Simulation summary

formula, space group, case, method, remark, lowest empty surface level below the bottom of the conduction band [eV], scalar surface stress ½ Tr f (positive if tensile) [N/m]
NiMnIn₂O₆, "P2₁/c, No. 14", "(010)-oriented surface, top layer O, then O and InO", r2SCAN+U, -, 0.41, 1.2
LaCuOS, "P4/nmm, No. 129", "(101)-oriented surface, top layer La, then CuO", DFT (r2SCAN), -, 0.20, 0.6
Ba₂ZnF₆, "Cmce, No. 64", "(311)-oriented surface, top layer half a plane of F, then 2 F and 2 F", DFT (r2SCAN), -, 0.11, 0.4
BaCuSi₂P₃, "P2₁/m, No. 11", "(102̄)-oriented surface, top layer BaCu, then Si₂P", DFT (r2SCAN), -, 0.12, 0.6
Sm₃MnGaS₇, "P6₃, No. 173", "(101̄0)-oriented surface, top layer half a plane of Mn, then 2 S", DFT (r2SCAN), 4f levels left out, 0.14, -0.2
Sr₅Mo₂N₇, "P1̄, No. 2", "(010)-oriented surface, top layer Sr, then N and N", DFT (r2SCAN), -, 0.73, -0.5